First-principles data

Crystal & Space group & System & Functional & Remark & Surface formation energy [J m-2] \\
\hline
SrPtIn₆(1 0 0) & No. 123 & terminated by a half-occupied layer of In, with SrPtIn₂ beneath & r2SCAN & - & 0.85 \\
Ti4C3Bi & R-3m & (11-20) surface, 7.9 Å film & HSE06 & doubtful: it includes the strain energy of another functional's geometry & 2.34 \\